First-principles data

RbAgHfTe₃ (P2₁/m) by r2SCAN => lattice thermal conductivity along a at 300 K by the Boltzmann equation in r2SCAN 0.50 W/(m K), lattice thermal conductivity along b at 300 K by the Boltzmann equation in r2SCAN 1.43 W/(m K), lattice thermal conductivity along c at 300 K by the Boltzmann equation in r2SCAN 0.64 W/(m K), free path beyond which half of the heat is carried at 300 K by the Boltzmann equation in r2SCAN 21.7 nm, mean lattice thermal conductivity with one isotope of each element at 300 K by the Boltzmann equation in r2SCAN 0.93 W/(m K), share of the heat-carrying phonons' scattering that is by four-phonon collisions at 300 K by the Boltzmann equation in r2SCAN 11.3 %
Li₄GeO₄ (Cmcm) by r2SCAN => lattice thermal conductivity along a at 300 K by the Boltzmann equation in r2SCAN 9.96 W/(m K), lattice thermal conductivity along b at 300 K by the Boltzmann equation in r2SCAN 8.91 W/(m K), lattice thermal conductivity along c at 300 K by the Boltzmann equation in r2SCAN 12.39 W/(m K), free path beyond which half of the heat is carried at 300 K by the Boltzmann equation in r2SCAN 33.7 nm, mean lattice thermal conductivity with one isotope of each element at 300 K by the Boltzmann equation in r2SCAN 10.61 W/(m K), share of the heat-carrying phonons' scattering that is by four-phonon collisions at 300 K by the Boltzmann equation in r2SCAN 5.4 %
SrNd₄Si₃O₁₃ (P6₃) by r2SCAN => lattice thermal conductivity along a at 300 K by the Boltzmann equation in r2SCAN 1.72 W/(m K), lattice thermal conductivity along b at 300 K by the Boltzmann equation in r2SCAN 1.72 W/(m K), lattice thermal conductivity along c at 300 K by the Boltzmann equation in r2SCAN 1.90 W/(m K), free path beyond which half of the heat is carried at 300 K by the Boltzmann equation in r2SCAN 28.4 nm, mean lattice thermal conductivity with one isotope of each element at 300 K by the Boltzmann equation in r2SCAN 1.79 W/(m K), share of the heat-carrying phonons' scattering that is by four-phonon collisions at 300 K by the Boltzmann equation in r2SCAN 15.0 %
TlIn₅S₆ (P2₁/m) by r²SCAN+rVV10 => lattice thermal conductivity along a at 300 K by the Boltzmann equation in r2SCAN 0.53 W/(m K), lattice thermal conductivity along b at 300 K by the Boltzmann equation in r2SCAN 0.96 W/(m K), lattice thermal conductivity along c at 300 K by the Boltzmann equation in r2SCAN 0.39 W/(m K), free path beyond which half of the heat is carried at 300 K by the Boltzmann equation in r2SCAN 4.2 nm, mean lattice thermal conductivity with one isotope of each element at 300 K by the Boltzmann equation in r2SCAN 0.62 W/(m K), share of the heat-carrying phonons' scattering that is by four-phonon collisions at 300 K by the Boltzmann equation in r2SCAN 22.0 %